DFT results

compound & symmetry & functional & result \\
\hline
monoclinic P$_{3}$Sb & Pm, no. 6 & GGA-PBEsol & unit cell volume (Z = 1) 80.88 Å³; volume per atom 20.22 Å³ \\
orthorhombic W$_{2}$BC$_{2}$ & Imm2, no. 44 & PET-MAD-S 1.6 (machine-learned potential) & conventional cell volume (Z = 2) 92.67 Å³ \\
monoclinic SnPtSe$_{4}$ & C2/m, no. 12 & r2SCAN+rVV10 & unit-cell volume (12 atoms) 291.8 Å³; volume per atom 24.31 Å³ \\
rhombohedral Be$_{4}$B$_{6}$O$_{12}$S & R3c, no. 161 & r2SCAN meta-GGA & unit cell volume (hexagonal axes) 1087 Å³; number of atoms in the cell 138; volume per atom 7.880 Å³ \\
monoclinic Pb$_{4}$Be$_{2}$S$_{3}$Se$_{3}$ & C2/m, no. 12 & r2SCAN meta-GGA & cell volume 658.4 Å³; number of atoms in the cell 24 \\
SnZnCu2STe3 & Cm & GGA-PBEsol & unit cell volume 410.2 Å³; number of formula units Z 2 \\
Hf2PtCu & P4/mmm & GGA-PBE & unit cell volume (Z = 1) 71.10 Å³ \\
high-temperature germanium(IV) selenide & - & r2SCAN+rVV10 & conventional cell volume 1411 Å³; number of atoms in the cell 48 \\
tetragonal Sr$_{2}$SeS & P4/mmm, no. 123 & PET-OMat-S (machine-learned potential) & cell volume 118.5 Å³; number of formula units Z 1 \\
monoclinic Ba$_{2}$LaNbO$_{6}$ & C2/m, no. 12 & r2SCAN+D3(BJ) & unit cell volume 320.8 Å³; number of formula units Z 2; volume per atom 16.04 Å³ \\
tetragonal InAlP$_{2}$ & P-4m2, no. 115 & PBEsol+D3(BJ)-ATM+SOC & unit cell volume 178.0 Å³; number of formula units Z 2 \\
orthorhombic Hf$_{2}$TiMoN$_{2}$ & Amm2, no. 38 & r2SCAN+rVV10 & unit cell volume 163.5 Å³; number of atoms in the cell 12; volume per atom 13.62 Å³ \\
trigonal MoSiC$_{2}$ & P3m1, no. 156 & HSE06 hybrid DFT & conventional cell volume (Z = 2) 90.56 Å³; volume per atom 11.32 Å³ \\
RbCdSbBr2Cl4 & C2 & GGA-PBEsol & unit cell volume 606.5 Å³; number of formula units Z 2 \\
trigonal NaCoO$_{2}$ (sodium cobalt oxide) & P-3m1, no. 164 & GGA-PBE & unit-cell volume (Z = 1) 39.72 Å³ \\
trigonal NbMoCSi & P3m1, no. 156 & DFT-LDA & volume of the conventional unit cell (4 atoms) 50.75 Å³ \\